{"compound": "ordered Ge0.25Si0.75", "space_group": "P3m1, no. 156", "system": "biaxial ε_∥ = +0.8%, (0001) plane", "method": "AM05", "hole conductivity effective mass (directional harmonic mean) [m_0]": 0.195, "strain energy E_s [meV per atom]": 1.732, "avg. in-plane stress (+ = tension) [GPa]": 1.659}
{"compound": "ordered Cd0.5Zn0.5S0.5Se0.5", "space_group": "P3m1, no. 156", "method": "PBEsol", "hole conductivity effective mass (directional harmonic mean) [m_0]": 0.266}